At the r2SCAN+rVV10 level, half-Heusler NiSbY shows a unit cell volume (Z = 4) of 250.8 Å³ and a volume per atom of 20.90 Å³.
At the PET-OMat-S (machine-learned potential) level, PbZrO2Se (space group P4/mmm) shows a unit cell volume (Z = 1) of 96.66 Å³ and a volume per atom of 19.33 Å³.
According to r2SCAN, V5Ga3 (space group I-4m2) has a unit cell volume of 218.1 Å³, a number of formula units Z of 2 and a volume per atom of 13.63 Å³.
According to PET-MAD-S 1.6 (machine-learned potential), Ge (space group I4/mmm) has a cell volume (8 atoms) of 195.2 Å³ and a volume per atom of 24.39 Å³.
At the LDA level, Co5NbW4 (space group P4/mmm) shows a unit-cell volume of 127.9 Å³ and a number of formula units Z of 1.
According to MACE-MPA-0 (machine-learned potential), HfS8Sn2V (space group C2/m) has a volume of the unit cell (24 atoms) of 543.0 Å³.
At the HSE12 level, D03 Mg3Nd shows a volume of the unit cell (16 atoms) of 439.9 Å³ and a volume per atom of 27.49 Å³.
At the HSE06 level, Ca2GeP4Sn (space group I-4) shows a unit-cell volume of 400.5 Å³ and a number of formula units Z of 2.
According to r2SCAN, BeLa2Sb2Se (space group P-6m2) has a unit-cell volume (Z = 1) of 218.2 Å³.
According to PBE, tetragonal lanthanum oxyfluoride has a unit cell volume (Z = 2) of 98.28 Å³ and a volume per atom of 16.38 Å³.
At the PET-MAD-S 1.6 (machine-learned potential) level, HfN2V (space group P-6) shows a conventional cell volume of 122.6 Å³, a number of atoms in the cell of 12 and a volume per atom of 10.22 Å³.
At the r2SCAN level, BDy5S4 (space group I4/m) shows a unit cell volume (20 atoms) of 415.0 Å³.